Simulation summary

sodium oxide (Na2O2) in P-62m, hexagonal by DFT (r2SCAN) -> electron Fröhlich parameter α_e 3.51, polaron binding energy for electrons 181 meV, polaron effective mass m*_p (electron) 1.8 m0, Fröhlich coupling constant α for holes 7.01, mean polar LO phonon energy 49 meV
Pd3P2S8 in P-3m1, trigonal by r²SCAN+rVV10 and r²SCAN -> electron Fröhlich parameter α_e 0.329, polaron binding energy for electrons 15 meV, polaron effective mass m*_p (electron) 1.2 m0, Fröhlich coupling constant α for holes 0.399, E_bind of the hole polaron 18 meV, polaron-renormalised hole mass 1.8 m0
Zn2SnGeP4 in I-4, tetragonal by DFT (r2SCAN) -> electron Fröhlich parameter α_e 0.137, polaron binding energy for electrons 5.9 meV, polaron effective mass m*_p (electron) 0.25 m0, Fröhlich coupling constant α for holes 0.183, E_bind of the hole polaron 7.8 meV
BaSnGeO5 in C2/c by DFT (r2SCAN) -> electron Fröhlich parameter α_e 1.94, polaron binding energy for electrons 104 meV, polaron effective mass m*_p (electron) 0.51 m0, Fröhlich coupling constant α for holes 6.06, mean polar LO phonon energy 52 meV
copper cadmium gallium sulfide (CuCdGaS3) in Cm, monoclinic by DFT (r2SCAN) -> electron Fröhlich parameter α_e 0.324, polaron binding energy for electrons 11 meV, polaron effective mass m*_p (electron) 0.15 m0, Fröhlich coupling constant α for holes 0.785, E_bind of the hole polaron 28 meV, mean polar LO phonon energy 35 meV
LaTiSbO6 in P312 by DFT (r2SCAN) -> electron Fröhlich parameter α_e 3.16, polaron binding energy for electrons 212 meV, polaron effective mass m*_p (electron) 2.3 m0, mean polar LO phonon energy 65 meV
orthorhombic LaS2 by DFT (r2SCAN) -> electron Fröhlich parameter α_e 1.11, polaron binding energy for electrons 36 meV, polaron effective mass m*_p (electron) 0.54 m0, mean polar LO phonon energy 32 meV
RbSmP4O12 in C2/c, monoclinic by DFT (r2SCAN) -> electron Fröhlich parameter α_e 3.31, polaron binding energy for electrons 164 meV, polaron effective mass m*_p (electron) 1.0 m0, mean polar LO phonon energy 47 meV
calcium yttrium aluminum oxide (CaYAl3O7) in P21, monoclinic by DFT (r2SCAN) -> electron Fröhlich parameter α_e 2.80, polaron binding energy for electrons 166 meV, polaron effective mass m*_p (electron) 0.89 m0, mean polar LO phonon energy 57 meV
Y3Si3O10F in P21/c, monoclinic by DFT (r2SCAN) -> electron Fröhlich parameter α_e 2.65, polaron binding energy for electrons 183 meV, polaron effective mass m*_p (electron) 1.1 m0, mean polar LO phonon energy 66 meV
potassium sodium thorium fluoride (KNaThF6) in P-3, trigonal by DFT (r2SCAN) -> electron Fröhlich parameter α_e 17.3, Fröhlich coupling constant α for holes 20.9, mean polar LO phonon energy 48 meV
lanthanum bismuth oxide (LaBiO4) in I41/a, tetragonal by DFT (r2SCAN) -> electron Fröhlich parameter α_e 2.24, polaron binding energy for electrons 98 meV, polaron effective mass m*_p (electron) 0.76 m0, Fröhlich coupling constant α for holes 6.06, mean polar LO phonon energy 42 meV
AlPSe3S in P1, triclinic by r²SCAN+rVV10 and r²SCAN -> electron Fröhlich parameter α_e 0.785, polaron binding energy for electrons 29 meV, polaron effective mass m*_p (electron) 0.74 m0, Fröhlich coupling constant α for holes 0.891, E_bind of the hole polaron 33 meV, polaron-renormalised hole mass 0.94 m0
BaSiS3 in C2/c, monoclinic by r²SCAN+rVV10 and r²SCAN -> electron Fröhlich parameter α_e 3.88, polaron binding energy for electrons 114 meV, Fröhlich coupling constant α for holes 3.49, E_bind of the hole polaron 102 meV, polaron-renormalised hole mass 3.2 m0, mean polar LO phonon energy 28 meV
BaZnPF in P4/nmm, tetragonal by DFT (r2SCAN) -> electron Fröhlich parameter α_e 1.10, polaron binding energy for electrons 41 meV, polaron effective mass m*_p (electron) 0.32 m0, mean polar LO phonon energy 37 meV
B2 BaTe by r²SCAN+rVV10 and r²SCAN -> electron Fröhlich parameter α_e 1.67, polaron binding energy for electrons 28 meV, polaron effective mass m*_p (electron) 0.48 m0, Fröhlich coupling constant α for holes 1.68, E_bind of the hole polaron 28 meV, polaron-renormalised hole mass 0.45 m0
Ba4GeSiS8 in Pmc21, orthorhombic by r²SCAN+rVV10 and r²SCAN -> electron Fröhlich parameter α_e 3.32, polaron binding energy for electrons 83 meV, mean polar LO phonon energy 23 meV
titanium palladium antimonide (Ti3Pd4Sb4) in I-42m, tetragonal by DFT (r2SCAN) -> electron Fröhlich parameter α_e 0.213, polaron binding energy for electrons 6.3 meV, polaron effective mass m*_p (electron) 1.8 m0, Fröhlich coupling constant α for holes 0.175, E_bind of the hole polaron 5.1 meV, polaron-renormalised hole mass 0.90 m0
Mg3MoO6 in R3 by DFT (r2SCAN) -> electron Fröhlich parameter α_e 3.94, polaron binding energy for electrons 340 meV, Fröhlich coupling constant α for holes 4.00, E_bind of the hole polaron 345 meV, mean polar LO phonon energy 82 meV
SrLa2HfO6 in R3 by DFT (r2SCAN) -> electron Fröhlich parameter α_e 2.31, polaron binding energy for electrons 157 meV, polaron effective mass m*_p (electron) 1.1 m0, Fröhlich coupling constant α for holes 4.79, E_bind of the hole polaron 336 meV, mean polar LO phonon energy 66 meV
hafnium sulfide (HfS2) in Fd-3m, cubic by DFT (r2SCAN) -> electron Fröhlich parameter α_e 1.27, polaron binding energy for electrons 43 meV, polaron effective mass m*_p (electron) 0.44 m0, Fröhlich coupling constant α for holes 1.93, E_bind of the hole polaron 67 meV, polaron-renormalised hole mass 1.3 m0
strontium oxide (SrO2) in C2/c, monoclinic by DFT (r2SCAN) -> electron Fröhlich parameter α_e 4.41, polaron binding energy for electrons 225 meV, mean polar LO phonon energy 47 meV
BaLaCuTe2Se in Cmcm, orthorhombic by r²SCAN+rVV10 and r²SCAN -> electron Fröhlich parameter α_e 1.25, polaron binding energy for electrons 24 meV, polaron effective mass m*_p (electron) 0.67 m0, Fröhlich coupling constant α for holes 1.31, E_bind of the hole polaron 25 meV, polaron-renormalised hole mass 0.70 m0
C2H6BaN8O4 in C2/c, monoclinic by r²SCAN+rVV10 and r²SCAN -> electron Fröhlich parameter α_e 10.1, Fröhlich coupling constant α for holes 9.52, mean polar LO phonon energy 40 meV
PdSe6Br2 in P-1, triclinic by r²SCAN+rVV10 and r²SCAN -> electron Fröhlich parameter α_e 1.41, polaron binding energy for electrons 16 meV, Fröhlich coupling constant α for holes 1.03, E_bind of the hole polaron 13 meV, polaron-renormalised hole mass 1.5 m0
magnesium cadmium sulfide (MgCdS2) in Pna21, orthorhombic by DFT (r2SCAN) -> electron Fröhlich parameter α_e 0.827, polaron binding energy for electrons 34 meV, polaron effective mass m*_p (electron) 0.29 m0, Fröhlich coupling constant α for holes 1.96, E_bind of the hole polaron 83 meV, polaron-renormalised hole mass 2.5 m0
strontium zirconium tungsten oxide (SrZrWO6) in P-31c, trigonal by DFT (r2SCAN) -> electron Fröhlich parameter α_e 4.59, polaron binding energy for electrons 332 meV, polaron effective mass m*_p (electron) 7.6 m0, Fröhlich coupling constant α for holes 5.14, E_bind of the hole polaron 376 meV, polaron-renormalised hole mass 13 m0
NaZn2(HPO4)(PO4) in P-1, triclinic by DFT (r2SCAN) -> electron Fröhlich parameter α_e 2.79, polaron binding energy for electrons 163 meV, polaron effective mass m*_p (electron) 0.91 m0, Fröhlich coupling constant α for holes 10.5, mean polar LO phonon energy 56 meV
strontium gallium niobium oxide (Sr2GaNbO6) in I4/m, tetragonal by DFT (r2SCAN) -> electron Fröhlich parameter α_e 3.83, polaron binding energy for electrons 298 meV, polaron effective mass m*_p (electron) 5.8 m0, Fröhlich coupling constant α for holes 3.79, E_bind of the hole polaron 294 meV
YInTeO6 in P312, trigonal by DFT (r2SCAN) -> electron Fröhlich parameter α_e 1.82, polaron binding energy for electrons 121 meV, polaron effective mass m*_p (electron) 0.60 m0, Fröhlich coupling constant α for holes 6.20, mean polar LO phonon energy 65 meV
calcium bismuth oxide (Ca2Bi10O17) in P1, triclinic by r²SCAN+rVV10 and r²SCAN -> electron Fröhlich parameter α_e 4.17, polaron binding energy for electrons 187 meV, mean polar LO phonon energy 43 meV
strontium bismuth tantalum oxide (SrBi2Ta2O9) in Cmc21, orthorhombic by r²SCAN+rVV10 and r²SCAN -> electron Fröhlich parameter α_e 3.33, polaron binding energy for electrons 230 meV, mean polar LO phonon energy 66 meV